Within PBEsol+DMFT, NbAu₄ (#166) is found to have an electronic specific heat coefficient of 5.960 mJ/(mol K²).
Within r2SCAN meta-GGA, SmCu₂Si₂ (#139) is found to have an E_above_hull of 0.0 meV/atom, a density of states at the Fermi level of 0.24 per eV per atom, an unenhanced Sommerfeld coefficient γ of 2.80 mJ/(mol K²) and a density ρ of 6.92 g/cc.
Within r2SCAN meta-GGA, YCuAl₃ (#62) is found to have an E_above_hull of 29 meV/atom, a cohesive energy (E_coh) of 4.22 eV atom⁻¹, a density of states at the Fermi level of 0.27 per eV per atom, an unenhanced Sommerfeld coefficient γ of 3.20 mJ/(mol K²) and a density ρ of 4.36 g/cc.
Within r²SCAN+rVV10, amorphous Si₂₁.₄Mg₁₂.₂Y₄.₆O₆₁.₈ (remark: a learned potential made the glass) is found to have a vibrational entropy (300 K) of 1.86 k_B per atom and a ZPE of 91.4 meV/atom.
YRhP (#187) was studied in r2SCAN meta-GGA, where its E_above_hull equals 44 meV/atom, its cohesive energy (E_coh) equals 5.68 eV atom⁻¹, its density of states at the Fermi level equals 0.53 per eV per atom, its unenhanced Sommerfeld coefficient γ equals 3.75 mJ/(mol K²) and its density ρ equals 6.65 g/cc.
Within DFT (PBEsol), Sc2PSe (P4/mmm) is found to have a S(298.15 K) of 109.84 J/(mol K).
ZrSn2 (Fddd) was studied in r2SCAN meta-GGA, where its Cv (T = 50 K) equals 28.8 J/(mol K), its Cv (T = 100 K) equals 55.8 J/(mol K), its Cv (T = 200 K) equals 69.3 J/(mol K), its Cv (T = 298 K) equals 72.3 J/(mol K), its Cv (T = 600 K) equals 74.1 J/(mol K) and its Cv (T = 1000 K) equals 74.7 J/(mol K).
Ni₂Ga₂Sn (#164) was studied in r2SCAN meta-GGA, where its E_above_hull equals 96 meV/atom, its cohesive energy (E_coh) equals 3.89 eV atom⁻¹, its density of states at the Fermi level equals 0.25 per eV per atom, its unenhanced Sommerfeld coefficient γ equals 2.90 mJ/(mol K²), its density ρ equals 8.22 g/cc and its formation energy with SOC equals -0.243 eV atom⁻¹.
Yb2Pd3Ge5 (Ibam) was studied in r2SCAN meta-GGA, where its E_above_hull equals 4 meV/atom, its cohesive energy (E_coh) equals 4.24 eV atom⁻¹, its density of states at the Fermi level equals 0.48 per eV per atom, its unenhanced Sommerfeld coefficient γ equals 11.3 mJ/(mol K²), its density ρ equals 9.22 g/cc and its formation energy with SOC equals -0.662 eV atom⁻¹. Experiment gives it a density of 9.23 g/cm³ (U2Co3Si5 type, 298 K, X-ray density, powder XRD Rietveld).
L21 HfCo₂Ga was studied in PBEsol+DMFT, where its electronic specific heat coefficient equals 25.548 mJ/(mol K²).
ZnMnCrS₄ (#74) was studied in r2SCAN meta-GGA, where its 50 K vibrational entropy equals 11.9 J/(mol K), its 100 K vibrational entropy equals 49.0 J/(mol K), its 200 K vibrational entropy equals 127.4 J/(mol K), its 298 K vibrational entropy equals 186.9 J/(mol K), its 600 K vibrational entropy equals 301.7 J/(mol K) and its 1000 K vibrational entropy equals 389.2 J/(mol K).
CoAu2CuSn2 (C2/m) was studied in PBEsol+DMFT, where its electronic specific heat coefficient equals 17.100 mJ/(mol K²).
Within r²SCAN, quasi-harmonic to first order, at constant pressure, with the electrons' part, if any, Pb₃CdRu₄O₁₄ (#166) is found to have a constant-pressure heat capacity Cp at 300 K computed with the r2SCAN functional of 455 J/(mol K).
Within PBEsol+DMFT, cubic Laves phase ZrNi₂ is found to have an electronic specific heat coefficient of 8.898 mJ/(mol K²).
La₃Ag₆In₅ (#71) was studied in r2SCAN meta-GGA, where its E_above_hull equals 1 meV/atom, its cohesive energy (E_coh) equals 3.35 eV atom⁻¹, its density of states at the Fermi level equals 0.65 per eV per atom, its unenhanced Sommerfeld coefficient γ equals 21.4 mJ/(mol K²) and its density ρ equals 8.16 g/cc.
ScGaN₂ (#33) was studied in PBEsol, harmonic, where its top-to-bottom frequency ratio of the lowest-lying gap in the PBEsol phonon spectrum (1 when there is no gap) equals 1.18, its PBEsol zero-point energy equals 71.5 meV/atom, its S_vib (298 K, PBEsol) equals 70.0 J/(mol K) and its volumetric heat capacity at 298 K (PBEsol, harmonic approximation) equals 2.42 MJ/(m³·K).
Within a learned potential, harmonic, on a structure that the potential relaxed and DFT didn't, AlAsO₄ (#82) is found to have a first phononic band gap edge ratio from a machine-learned interatomic potential (upper/lower, 1 when there is no gap) of 1.03, a ZPE (MLIP) of 89.1 meV/atom and a harmonic lattice entropy at 298 K from ML force field phonons of 103.8 J/(mol K).
Zr₂AlB₆ (#166) was studied in r2SCAN meta-GGA, where its coefficient of linear expansion at 300 K averaged over the three principal axes equals 6.569 ppm/°C, its mean Gruneisen parameter ⟨γ⟩ (300 K) equals 1.592, its Cp(300 K) equals 147.24 J/(mol K) and its S(298.15 K) equals 114.21 J/(mol K).
Within PBEsol+DMFT, Fe₃GaGe₂ (#191) is found to have an electronic specific heat coefficient of 112.98 mJ/(mol K²).
Within PBEsol+DMFT, Y₂Co₈SiGe (#71) is found to have an electronic specific heat coefficient of 164.3 mJ/(mol K²).
Within r2SCAN meta-GGA, MgCuIn₂ (#63) is found to have an E_above_hull of 20 meV/atom, a cohesive energy (E_coh) of 2.70 eV atom⁻¹, a density of states at the Fermi level of 0.24 per eV per atom, an unenhanced Sommerfeld coefficient γ of 2.28 mJ/(mol K²) and a density ρ of 6.56 g/cc.
MgPd4Zn3 (P4/mmm) was studied in r2SCAN meta-GGA, where its E_above_hull equals 0.0 meV/atom, its cohesive energy (E_coh) equals 3.45 eV atom⁻¹, its density of states at the Fermi level equals 0.23 per eV per atom, its unenhanced Sommerfeld coefficient γ equals 4.32 mJ/(mol K²) and its density ρ equals 9.38 g/cc.
LiRh₂In (#225) was studied in PBEsol+DMFT, where its electronic specific heat coefficient equals 5.772 mJ/(mol K²).
KAuSe2 (P4/mbm) was studied in r²SCAN+rVV10, where its Cv (T = 50 K) equals 43.6 J/(mol K), its Cv (T = 100 K) equals 74.4 J/(mol K), its Cv (T = 200 K) equals 92.0 J/(mol K), its Cv (T = 298 K) equals 96.0 J/(mol K), its Cv (T = 600 K) equals 98.8 J/(mol K) and its Cv (T = 1000 K) equals 99.6 J/(mol K).